Cl1 Hf1 S2 Tl1 (space group No. 11) (-1.5% axial strain in the [010] direction) was studied in r2SCAN meta-GGA, where its maximum first-shell bond length around sulfur equals 2.591 Å and its ⟨ε_⊥⟩ equals 0.383 %. Within r2SCAN meta-GGA, Ag1 Hg1 I1 S1 (space group No. 51) is found to have a maximum first-shell bond length around sulfur of 2.542 Å.